When a sheet of SbS2 [C2/m] (2 layers) is calculated with rVV10, the cleavage energy is 0.59 J/m².

We ran r²SCAN+D3(BJ) on a sheet of Al2B4N5P [R3] (1 layer) and found that its cleavage energy is 0.48 J/m².

When a sheet of PdSeICl [P-1] (2 layers) is calculated with r²SCAN+rVV10 (remark: doubtful: the cells may differ in a second way, such as a distortion that only some of them made, so their differences needn't come from the stated change), the cleavage energy is 0.29 J/m².

We ran HSE06+D3 on a sheet of SiTe2 [P21/c] (1 layer) and found that its cleavage energy is 0.17 J/m².

We ran HSE06+D3 on a sheet of ScBr2I [C2/m] (2 layers) and found that its cleavage energy is 0.13 J/m².

We ran rVV10 on a two-dimensional (2D) nanosheet of Ga₂STe [P6₃mc, #186] (4 layers) and found that its cleavage energy is 0.37 J/m².

We ran HSE06+D3 on a two-dimensional (2D) nanosheet of RhSbSe₄ [C2/m, #12] (1 layer) and found that its cleavage energy is 0.27 J/m².

We ran r²SCAN+D3(BJ) on a two-dimensional (2D) nanosheet of scandium sesquiselenide [R3̄m, #166] (3 layers) and found that its cleavage energy is 0.35 J/m².

When a two-dimensional (2D) nanosheet of F₂HfO₆P₂ [P3̄m1, #164] (2 layers) is calculated with HSE06+D3, the cleavage energy is 0.20 J/m².

When a two-dimensional (2D) nanosheet of At₂Cd [R3̄m, #166] (4 layers) is calculated with PET-MAD-S 1.6+D3(BJ) (machine-learned potential), the cleavage energy is 0.27 J/m².

We ran r²SCAN+D3(BJ) on a two-dimensional (2D) nanosheet of Nb₂S₈SnTi [C2, #5] (2 layers) and found that its cleavage energy is 0.41 J/m².

We ran BEEF-vdW on a sheet of InSbTe2 [P21/m] (1 layer) and found that its cleavage energy is 0.29 J/m².

We ran rVV10 on a two-dimensional (2D) nanosheet of MoS₆V₂ [C2/m, #12] (2 layers) and found that its cleavage energy is 0.50 J/m².

We ran r²SCAN+D3(BJ) on a two-dimensional (2D) nanosheet of PdSe₆WZr [Cm, #8] (1 layer) and found that its cleavage energy is 0.46 J/m².

We ran r²SCAN+D3(BJ) on a sheet of Zr3TaS8 [R-3m] (2 layers) and found that its cleavage energy is 0.37 J/m².

We ran DFT-LDA on a two-dimensional (2D) nanosheet of CdI2-type silicon(IV) sulfide (2 layers) and found that its cleavage energy is 0.15 J/m².